DFT results

When Co₅Nb₃Ni₃ [Cm] is calculated with MACE-MPA-0 (machine-learned potential), the conventional cell volume (Z = 2) is 277.5 Å³.
We ran SevenNet-l3i5 (machine-learned potential) on CuSbSeTe [P3m1] and found that its unit cell volume is 108.4 Å³, its number of atoms in the cell is 4 and its volume per atom is 27.09 Å³.
We ran MACE-MPA-0 (machine-learned potential) on antiperovskite Ca₃OPb and found that its unit cell volume is 118.1 Å³ and its number of formula units Z is 1.
When MgZnPt6 [Fm-3m] is calculated with LDA, the unit cell volume is 464.2 Å³ and the number of atoms in the cell is 32.
When Ir4Ag3 [I4/mmm] is calculated with PBEsol, the cell volume V is 212.5 Å³ and the number of formula units Z is 2.
We ran PET-OMat-S (machine-learned potential) on BiCuOTe [P4/nmm] and found that its conventional cell volume (8 atoms) is 159.8 Å³.
When Al₃As₂P [Imm2] is calculated with r2SCAN, the volume of the conventional unit cell is 264.4 Å³ and the number of formula units Z is 2.
We ran PET-MAD-S 1.6 (machine-learned potential) on GeCSi6 [R3] and found that its volume of the unit cell (hexagonal axes) is 389.5 Å³ and its number of formula units Z is 3.
We ran r2SCAN on GeSc2Te4 [I-4m2] and found that its cell volume is 408.4 Å³, its number of formula units Z is 2 and its volume per atom is 29.17 Å³.
When K2TlGaSe6 [Cm] is calculated with PBEsol, the unit-cell volume is 560.4 Å³ and the number of atoms in the cell is 20.
We ran r2SCAN on Br₉C₂La₅ [P-1] and found that its unit cell volume is 919.0 Å³, its number of formula units Z is 2 and its volume per atom is 28.72 Å³.
We ran PBEsol on GeSi7 [Cm] and found that its conventional cell volume is 325.4 Å³ and its number of formula units Z is 2.
We ran r2SCAN on Li2ZrN2 [P63mc] and found that its unit cell volume (Z = 2) is 103.9 Å³ and its volume per atom is 10.39 Å³.
When BaF₆PdSr [Aea2] is calculated with r2SCAN, the unit cell volume (36 atoms) is 606.6 Å³.
When GaGeIr₂Sr₂ [P4mm] is calculated with r2SCAN, the unit-cell volume (Z = 1) is 140.2 Å³.
When Ag₃Cs₃P₂ [R-3m] is calculated with PBEsol+D3, the unit cell volume (hexagonal axes, Z = 3) is 699.5 Å³.
When LaBiAl2O6 [I-42m] is calculated with PBEsol, the conventional cell volume (Z = 2) is 214.7 Å³ and the volume per atom is 10.73 Å³.
When Co₄Sb₄Ti₅ [R3m] is calculated with PBE, the unit cell volume (hexagonal axes, 39 atoms) is 654.0 Å³.
When Cd₁₁Sr₃ [Immm] is calculated with r2SCAN, the unit-cell volume (Z = 2) is 727.7 Å³ and the volume per atom is 25.99 Å³.
We ran PET-OMat-S (machine-learned potential) on Co₄GeMn₂Sb [P4/mmm] and found that its unit cell volume (Z = 1) is 101.5 Å³ and its volume per atom is 12.69 Å³.
We ran r2SCAN+U+rVV10 on YVI5 [P2/c] and found that its unit cell volume (Z = 8) is 2122 Å³.
We ran r2SCAN on C₂Si₅Sn [Pmm2] and found that its volume of the conventional unit cell is 117.4 Å³ and its number of formula units Z is 1.
We ran WC on S₅Se₃Zn₈ [P3m1] and found that its volume of the conventional unit cell is 324.9 Å³ and its number of formula units Z is 1.
We ran PBEsol on CaLu₂Ru [P4/mmm] and found that its cell volume V is 102.1 Å³ and its number of atoms in the cell is 4.
When GeSi₉ [R-3m] is calculated with HSE06+D3, the unit-cell volume (hexagonal axes) is 1188 Å³ and the number of formula units Z is 6.
We ran PBEsol on Hf₂Mg₂O₇Sr [I4/mmm] and found that its unit cell volume (24 atoms) is 296.8 Å³.
When KZn(HPO4)(H2PO4)·H2O [P-1] is calculated with r2SCAN, the unit cell volume (36 atoms) is 404.3 Å³.
When S₂Sn [Pna2₁] is calculated with r2SCAN, the cell volume is 342.2 Å³ and the number of formula units Z is 4.
When TiMoSi2 [Pmm2] is calculated with PBEsol, the unit cell volume is 57.13 Å³ and the number of formula units Z is 1.
When Sr4PbO6 [R-3c] is calculated with PBEsol, the cell volume V (hexagonal axes, 66 atoms) is 1046 Å³ and the volume per atom is 15.84 Å³.
When MoPt2-type Pt₂V [Immm] is calculated with PET-OMAD-S (machine-learned potential), the cell volume (Z = 2) is 84.91 Å³.
We ran PET-OMat-S+D3(BJ) (machine-learned potential) on Ga₂HfMoO₈ [Cm] and found that its unit cell volume (24 atoms) is 308.3 Å³.